Calculated properties

When La2Mg3Ag2 in C2/m is calculated with r2SCAN, the energy above hull is 60 meV/atom, the cohesive energy is 2.87 eV/atom, the states at Fermi level is 0.74 per eV per atom, the unenhanced Sommerfeld coefficient is 12.32 mJ/(mol K²) and the density is 5.10 g/cm³.